Calculated properties

Formula; Space group; Case; Theory; Remark; Result
Sn3IrS8 (tin iridium sulfide); C2/m; at 600 K; r2SCAN+rVV10; "metallic, and in good metals electrons carry most of the heat; the lattice part leaves out scattering by electrons, so may be too high"; "lattice thermal conductivity 4.3 W m-1 K-1; isotope-pure lattice thermal conductivity (LTC) 4.3 W m-1 K-1; lattice thermal conductivity of a polycrystal with 100 nm grains 3.0 W m-1 K-1; lattice thermal diffusivity 2.2 mm²/s; isochoric heat capacity Cv 1.91 MJ/(m³ K); heat-capacity-weighted relative anharmonic linewidth (% of phonon frequency) 3.2"
Ba-Sr-Pd compound Ba2Sr2Pd; P4/mmm; -; DFT-r2SCAN; -; "DOS near EF (about ±0.2 eV) 0.768 states/eV per atom; directionally averaged bare plasma frequency 2.481 eV; free-carrier plasma energy in the ab plane 2.627 eV; free-carrier plasma energy in the c direction 2.160 eV; orientationally averaged ρλ figure of merit 32.92 10⁻¹⁶ Ω m²; in-plane ρ0 × λ (⊥ c) 29.19 10⁻¹⁶ Ω m²"
ScMoO4 (scandium molybdenum oxide); C2/m; V_{O} (q = 0) defect; DFT-r2SCAN; -; change in net magnetic moment per vacancy 0.00 Bohr magnetons
Au-Zn-Ga compound AuZn6Ga; P-1; -; DFT-r2SCAN; -; DOS at EF with SOC 0.24 per eV per atom
Hg3S2Se4Zn3; I-42d; (106) facet; r2SCAN+rVV10; -; surface energy σ 0.4 J m⁻²
CeMo6S8 (cerium molybdenum sulfide); R-3; at 300 K; DFT-r2SCAN; -; "phonon frequency at 50% of cumulative κ_lat (grain size 100 nm) 70 cm^-1; phonon frequency at 90% of cumulative κ_lat (grain size 100 nm) 174 cm^-1"
Nd2(CN2)S2; C2/m; -; DFT-HSE06; 4f levels left out; calculated direct band gap 3.79 eV
A-site-ordered spinel Cr4CuInSe8; -; -; DFT-r2SCAN; -; "elastic stiffness constant C11 108 GPa; elastic stiffness constant C12 59.0 GPa; elastic stiffness constant C44 41.0 GPa"
CaZnSiO4·H2O; Cc; (010) surface; r2SCAN+rVV10; -; surface energy σ 0.9 J m⁻²
Ca4Hf4O11 (calcium hafnium oxide); Pm; hole transport; r2SCAN + spin-orbit coupling; The undoped crystal's own electrons and holes change the coefficient by 10 μV/K or more up to 10¹⁸ per cm³ at 900 K, and the second set's often at heavier doping and lower temperature too. Those values hang on the gap, and on giving electrons and holes the same relaxation time. r2SCAN usually makes a gap too narrow. HSE06 gives these bands a gap of 1.52 eV; "Seebeck coefficient S at T = 600 K and doping concentration 1e+18 cm⁻³ 545 uV/K; Seebeck coefficient S at T = 600 K and doping concentration 1e+19 cm⁻³ 349 uV/K; Seebeck coefficient S at T = 600 K and doping concentration 1e+20 cm⁻³ 171 uV/K; Seebeck coefficient S at T = 600 K and doping concentration 1e+21 cm⁻³ 69 uV/K"
Ag2AsNaS4; I-42m; -; DFT-r2SCAN; -; incompressibility 42 GPa
LiTl3Mn2Cl9; P-3m1; -; r2SCAN+U; -; DOS at EF with SOC 0.14 per eV per atom
Ag2O4SiZn; Pc; +3% biaxial strain in the (001) plane; PET-MAD-S 1.6 (machine-learned potential); -; wavenumber of the lowest-lying optical phonon at the Brillouin zone centre (negative if imaginary) 40.92 cm^-1
Mg-Fe-Ir compound MgFeIr2; Fm-3m; V_{Fe} (q = 0) defect, 32-atom cell, from the pure elements; MS-PBEl; doubtful: it includes the strain energy of another functional's geometry; E_f 3.7 eV
Ba2YPuO6 (barium yttrium plutonium oxide); C2/m; -; DFT-r2SCAN; -; energy offset ΔE to the next same-spin valence band 0.04 eV
Fe3Sc5O12 (iron scandium oxide); P-6m2; -; DFT-r2SCAN; -; "G 78 GPa; modulus of elasticity in tension 205 GPa"